DFT results

| crystal | space group | system | functional | remark | result |
|---|---|---|---|---|---|
| CuIrRhTi | No. 216 | - | DFT-PBEsol | without LO-TO splitting | top zone-centre optical mode 220 1/cm |
| C16H16Cl4N2O6U | P-1 | - | r2SCAN+rVV10 | - | number of electrons in occupied 2p states per N atom 3.4; nitrogen 2p band centre (filled states only, valence band top at zero) -6.64 eV; number of electrons in occupied 1s states per H atom 0.6; hydrogen 1s band centre (filled states only, valence band top at zero) -5.93 eV; number of electrons in occupied 6d states per U atom 1.8; uranium 6d band centre (filled states only, valence band top at zero) -2.56 eV |
| AsLa2N2Ni4P | No. 38 | - | DFT-PBEsol | - | calculated E_gap 0.00 eV |
| C12H12I4CuN2 | No. 2 | - | HSE06+D3(BJ) | - | mean atomic volume 13.3 Å³/atom |
| LiO3Ta | No. 62 | hole carriers | HSE06 with spin–orbit coupling | - | thermopower at 600 K for a doping level of 1e+18 cm⁻³ 793 μV/K; thermopower at 600 K for a doping level of 1e+19 cm⁻³ 595 μV/K; thermopower at 600 K for a doping level of 1e+20 cm⁻³ 397 μV/K; thermopower at 600 K for a doping level of 1e+21 cm⁻³ 204 μV/K |
| Ba2AgPuO6 | I4/m | - | DFT-r2SCAN | - | electron density-of-states effective mass 9.0 mₑ; CB effective density of states at 300 K 6.8e+20 cm^-3; energy separation to the next conduction band of the same spin 0.00 eV; m_h* 2.6 mₑ; hole DOS mass m_dh 4.1 mₑ; valence band effective density of states N_v at 300 K 2.1e+20 cm^-3 |
| Cu7V | No. 225 | - | DFT-PBEsol | without LO-TO splitting | top zone-centre optical mode 285 1/cm |
| Hf2CuGa2 | C2/m | - | DFT-r2SCAN | - | hyperbolic window width 0.00 eV; average interband contribution to Im(ε) in the 800–2500 nm range 35 |